Simulation summary

monoclinic FeP₃O₁₁ in C2/c, monoclinic
functional: r2SCAN+U
elastic constant C46: -0.5 GPa

tetragonal NpRb₂F₈ in I4/mmm, tetragonal
functional: r2SCAN+U
rubidium 4p occupation number per atom: 6.0
occupied Rb 4p band center relative to the valence band maximum: -7.18 eV
neptunium 6d occupation number per atom: 1.3
occupied Np 6d band center relative to the valence band maximum: -3.64 eV
neptunium 5f occupation number per atom: 3.2
occupied Np 5f band center relative to the valence band maximum: -2.11 eV

orthorhombic NiCaGe₃ in Cmmm, orthorhombic
functional: DFT-r2SCAN
Re εr at 633 nm wavelength: 3.0
dielectric loss factor ε″ at 633 nm wavelength: 14

amorphous (HfO₂)₀.₇₄₂(Ta₂O₅)₀.₁₇₆(Al₂O₃)₀.₀₈₂
functional: DFT-r2SCAN
remark: a learned potential made the glass
static dielectric constant: 16.594

triclinic Au₅Ir in P-1, triclinic
functional: DFT-PBEsol
mean atomic volume: 16.5 Å³/atom

monoclinic ErLiO₂
functional: DFT-r2SCAN
ratio of bulk to shear moduli (K/G): 2.16
P-wave velocity VP: 5.26 km s⁻¹
transverse acoustic velocity: 2.82 km s⁻¹
Debye sound velocity vD: 3.15 km s⁻¹
Debye temperature TD: 404 K
minimum phonon thermal conductivity: 1.1 W m⁻¹ K⁻¹

bilayer with MoTeS on top of MoSe₂
functional: r2SCAN+rVV10 with HSE06 band edges
remark: this method failed a lab check: barrier for holes
valence band lineup (MoSe₂ measured from MoTeS): 0.568 eV

orthorhombic HfSe₂ in Pbca, orthorhombic
functional: MS-PBEl
ΔHf: -1.15 eV/atom